Computed values

formula; symmetry; theory; unit cell volume [Å³]; number of atoms in the cell; volume per atom [Å³]
YCoSi; P4/nmm; optB88-vdW; 104.0; 6; 17.34